First-principles data

| Crystal | Space group | Theory | Result |
|---|---|---|---|
| TaAl3 (tantalum trialuminide) | Pm-3m | WC | volume of the conventional unit cell (Z = 1) 62.84 Å³ |
| hcp holmium | - | PBE | volume of the conventional unit cell 62.84 Å³; number of atoms in the cell 2 |